Simulation summary

compound & space group & system & theory & remark & result \\
\hline
Ta4Au & Fmmm & - & HSE06 hybrid DFT & - & compression modulus 199 GPa \\
Mn3Pd12Ag & P4/mmm & - & r2SCAN meta-GGA & metallic, and in good metals electrons carry most of the heat & B/G 3.04; speed of sound (longitudinal) 4.65 km s⁻¹; sound velocity v_T (shear mode) 2.22 km s⁻¹; average sound velocity 2.50 km s⁻¹; θ_Debye 302 K; κ_ph,min 0.83 W m-1 K-1 \\
TlMgPuCl6 & P-31c & - & r2SCAN+rVV10 & - & ab-plane effective electron mass 48 m0 \\
CuSbTeSe & Pnma & temperature: 300 & r2SCAN+rVV10 & - & lattice thermal conductivity along the most conductive direction at 300 K (BTE, r2SCAN) 2.39 W m-1 K-1; isotopically pure average lattice thermal conductivity at 300 K (r2SCAN, BTE) 1.79 W m-1 K-1; four-phonon contribution to the total scattering rate of heat-carrying phonons at 300 K (BTE, r2SCAN) 13.7 %; cutoff MFP giving half of the total lattice thermal conductivity at 300 K by the BTE with the r2SCAN meta-GGA 51.6 nm; κ_L along a at 300 K (BTE, r2SCAN) 1.97 W m-1 K-1; κ_ph(300 K) parallel to b from the Peierls–Boltzmann equation at the r²SCAN level 2.39 W m-1 K-1 \\